Computed values

U2SbO2 [I4/mmm] / DFT-r2SCAN / conventional cell volume (Z = 2): 195.3 Å³
Lu1 Ni4 Sb4 Y3 [P-43m] / DFT-PBEsol / conventional cell volume: 243.9 Å³ / number of formula units Z: 1
Pb4 S3 Se1 [Pmm2] / r2SCAN+rVV10 / conventional cell volume: 212.9 Å³ / number of formula units Z: 1
CsTi2F9 [P4/mmm] / DFT-r2SCAN / conventional cell volume: 498.0 Å³ / number of atoms in the cell: 24
F6 Na1 Ni1 Rb2 [Fm-3m] / r2SCAN+U / conventional cell volume: 587.2 Å³ / number of formula units Z: 4 / volume per atom: 14.68 Å³
Al3 Ir2 Pd1 Zr3 [P-62m] / DFT-PBEsol / conventional cell volume: 154.0 Å³ / number of formula units Z: 1
tetragonal barium titanate [P4mm] / PET-OMat-S (machine-learned potential) / conventional cell volume (5 atoms): 67.59 Å³
Ca2 Nb1 O6 Sn1 [Pmm2] / DFT-PBE / conventional cell volume (10 atoms): 138.1 Å³ / volume per atom: 13.81 Å³
As1 Ti1 V1 [P-62m] / DFT-r2SCAN / conventional cell volume (Z = 3): 135.6 Å³
As1 Fr1 S2 [Cc] / DFT-r2SCAN / conventional cell volume: 588.3 Å³ / number of atoms in the cell: 16 / volume per atom: 36.77 Å³
Al1 Fe3 Nb2 [P4/mmm] / WC / conventional cell volume: 79.26 Å³ / number of atoms in the cell: 6
CaCu6In6 [Immm] / DFT-r2SCAN / conventional cell volume: 456.0 Å³ / number of atoms in the cell: 26